DFT results

monoclinic NbMo$_{2}$Mn$_{6}$Si$_{3}$ [No. 12] was studied in DFT-r2SCAN, where its mean distance from the Nb site to its 8 nearest neighbours equals 2.515 Å.